Simulation summary

r²SCAN run on monoclinic Ca1 F12 Pd3 Rb2 (C2/m) finished: cohesive energy = 3.77 eV per atom, density = 4.19 g/cm3
r²SCAN run on orthorhombic Ca3 Ge1 (Cmcm) finished: cohesive energy = 2.99 eV per atom, density = 2.43 g/cm3
r2SCAN+rVV10 run on LiI2Br (P1) finished: cohesive energy = 2.32 eV per atom, density = 4.35 g/cm3, DFT+SOC formation energy = -0.814 eV per atom
r²SCAN run on Th3P4-type Ce3S4 finished: cohesive energy = 5.79 eV per atom, density = 5.57 g/cm3; vs experiment: cohesive energy 987.7 kcal/mol, density 5.51 g/cm³ (293 K)
r²SCAN run on monoclinic La7 Y5 (C2/m) finished: cohesive energy = 3.99 eV per atom, density = 5.41 g/cm3
AFQMC run on orthorhombic As1 Ga1 In1 P1 (Pmm2) finished: cohesive energy = 3.363 eV per atom
r2SCAN+rVV10 run on monoclinic Ba4 N1 P1 (P2/m) finished: cohesive energy = 3.64 eV per atom, density = 3.91 g/cm3
r²SCAN run on tetragonal La1 Rh1 Sr2 (P4/nmm) finished: cohesive energy = 3.59 eV per atom, density = 4.35 g/cm3